{"formula": "NaTlZnCl4", "sg": "#11", "xc": "r2SCAN+rVV10", "nearest neighbours (Zn–Cl) [Å]": 2.24, "nearest neighbours (Na–Cl) [Å]": 2.76, "nearest neighbours (Tl–Cl) [Å]": 3.06}
{"formula": "Sr2RuN3", "sg": "#15", "xc": "r2SCAN", "nearest neighbours (Ru–N) [Å]": 1.84, "nearest neighbours (Sr–N) [Å]": 2.58}
{"formula": "BaMg3Au", "sg": "#11", "xc": "r2SCAN", "nearest neighbours (Mg–Au) [Å]": 2.79, "nearest neighbours (Ba–Au) [Å]": 3.27}
{"formula": "Ag3I2Cl", "sg": "P3m1", "xc": "r2SCAN+rVV10", "nearest neighbours (Ag–Cl) [Å]": 2.57, "nearest neighbours (Ag–I) [Å]": 2.79}
{"formula": "LaCu2", "sg": "I41/amd", "xc": "r2SCAN", "nearest neighbours (Cu–Cu) [Å]": 2.43, "nearest neighbours (La–Cu) [Å]": 3.11}
{"formula": "GaSI", "sg": "#29", "xc": "r2SCAN+rVV10", "nearest neighbours (Ga–S) [Å]": 2.30, "nearest neighbours (Ga–I) [Å]": 2.48}
{"formula": "LiTlPtF6", "sg": "P-31c", "xc": "r2SCAN", "nearest neighbours (Pt–F) [Å]": 1.95, "nearest neighbours (Li–F) [Å]": 2.05, "nearest neighbours (Tl–F) [Å]": 2.75}
{"formula": "K4H2S", "sg": "#141", "xc": "r2SCAN+rVV10", "nearest neighbours (K–H) [Å]": 2.81, "nearest neighbours (K–S) [Å]": 3.05}
{"formula": "Tl2Pt3SnS6", "sg": "#164", "xc": "r2SCAN", "nearest neighbours (Pt–S) [Å]": 2.36, "nearest neighbours (Sn–S) [Å]": 2.58, "nearest neighbours (Tl–Pt) [Å]": 3.10}
{"formula": "CoPt", "sg": "C2/m", "xc": "r2SCAN", "nearest neighbours (Co–Co) [Å]": 2.55, "nearest neighbours (Co–Pt) [Å]": 2.60}
{"formula": "Ti5MoIr6", "sg": "#71", "xc": "r2SCAN", "nearest neighbours (Ti–Ir) [Å]": 2.57, "nearest neighbours (Ti–Mo) [Å]": 2.68}
{"formula": "V9O22", "sg": "#11", "xc": "r2SCAN+U", "nearest neighbours (V–O) [Å]": 1.55}